Compound & Method & Remark & VBO (AgInS$_2$ − CuBr) [eV] & CBO (AgInS$_2$ − CuBr) [eV] \\
\hline
tetragonal AgInS$_2$ (110) on cubic CuBr (110) & r²SCAN+rVV10 & not checked against measurements & -1.07 & -1.14 \\